Simulation summary

CsRb3Na2P2 [P3m1] | DFT (r2SCAN) | unit cell volume (8 atoms): 281.4 Å³
HfTiNi2Si2 [Pmn2_1, orthorhombic] | SevenNet-0 (machine-learned potential) | unit cell volume: 167.5 Å³ | number of formula units Z: 2